DFT results

Compound	Symmetry	Method	Hydrostatic bulk modulus [GPa]
Sr5Ta4O15	P-3c1	r²SCAN	135